Simulation summary

compound; theory; γ_int [J/m^2]
Y on SiGe(100); r²SCAN; -2.07
TiCu2Al on AlGaSb2(001); r²SCAN; 0.96
NiAs on AlGaN2(000-1); r²SCAN; 1.94
TiAl2 on AlP(110); r²SCAN; 1.37
ErSi on 3C-SiC(001); r²SCAN; 1.94
HfSi2 on Si(100), with Te segregation; r²SCAN; 1.11
Y3Si5 on GaAs(001); r²SCAN; -0.29
TiH2 on AlGaAs2(001); r²SCAN; 0.92
Ca5Si3 on Si(110), with Ga segregation; r²SCAN; 0.43
Al on AlAs(001); r²SCAN; 0.97
CoSi2 on AlGaSb2(001); r²SCAN; 1.53
Y3Si5 on Si(001), with segregated La; r²SCAN; 0.51